quartz (silicon dioxide) (P3_221, No. 154), complex formed by substitutional C on the Si site and substitutional Mg on the Si site; PBE0 (remark: C_Si–Mg_Si(+2) can rearrange into a lower defect; the host may rearrange around C_Si–Mg_Si(+2); the host may rearrange around C_Si–Mg_Si(+1); C_Si–Mg_Si can rearrange into a lower defect); (+1/+2) CTL above the VBM: 0.89 eV
amorphous HfAl2O5, Cd on Hf's site, mean over sites; r2SCAN (remark: the same calculation in HSE06 failed its lab check; a learned potential made the glass); (−1/0) CTL above the VBM: 1.26 eV; (−2/−1) CTL above the VBM: 0.68 eV; (−2/0) CTL above the VBM: 0.97 eV
Ba2HfTiO6 (P4mm), O vacancy, site 1b at 0.5 0.5 0.96; DD-RSH-CAM (remark: further charges may be stable); (+1/+2) CTL above the VBM: 3.70 eV
tungsten(VI) oxide (P-42_1m, No. 113), interstitial H; HSE06 (remark: The perfect crystal gains by a distortion that a defect or a carrier set off in another calculation, so it is probably unstable at 0 K, and these numbers are for the undistorted form); (0/+1) CTL above the VBM: 2.47 eV; (0/+1) CTL below the CBM: 0.01 eV
CaAl2SiO6 (Cc, No. 9), substitutional Mg on the Al site, Wyckoff position 4a (0.01, 0.41, 0.52); r2SCAN with HSE06 band edges; (−1/0) CTL above the VBM: 1.26 eV; (−1/0) CTL below the CBM: 5.39 eV
CaCN2 (R-3m), interstitial N; r2SCAN with HSE06 band edges; (0/+1) CTL above the VBM: 1.91 eV; (0/+1) CTL below the CBM: 2.91 eV; (−1/0) CTL above the VBM: 2.00 eV; (−1/0) CTL below the CBM: 2.82 eV; (−3/−2) CTL above the VBM: 4.32 eV; (−3/−2) CTL below the CBM: 0.50 eV
praseodymium oxybromide (P4/nmm, No. 129), O on the Br site; DD-RSH-CAM (remark: 4f levels left out); (0/+1) CTL above the VBM: 2.16 eV; (0/+1) CTL below the CBM: 4.27 eV; (−1/0) CTL above the VBM: 3.04 eV; (−1/0) CTL below the CBM: 3.38 eV
sodium lutetium sulfide (R-3m, No. 166), Na on the Lu site; r2SCAN with HSE06 band edges (remark: further charges may be stable); (−2/−1) CTL above the VBM: 0.80 eV; (−2/−1) CTL below the CBM: 2.48 eV